When TiMn2Ir3 [Cmmm] is calculated with r2SCAN, the DOS at the Fermi level is 0.35 per eV per atom.

We ran r2SCAN on Au7Zn2Ga [#15] and found that its DOS at the Fermi level is 0.27 per eV per atom.

When ZrPt2Cu [#123] is calculated with r2SCAN, the DOS at the Fermi level is 0.25 per eV per atom.

When MoRhPt [#107] is calculated with r2SCAN, the DOS at the Fermi level is 0.71 per eV per atom.

When CaY3Co [#12] is calculated with r2SCAN, the DOS at the Fermi level is 0.65 per eV per atom.

When MgAg12In6 [R-3] is calculated with r2SCAN, the DOS at the Fermi level is 0.32 per eV per atom.

We ran r2SCAN on Sc2SbN [#129] and found that its DOS at the Fermi level is 0.099 per eV per atom.

We ran r2SCAN on Sc8RhSn2 [#71] and found that its DOS at the Fermi level is 0.68 per eV per atom.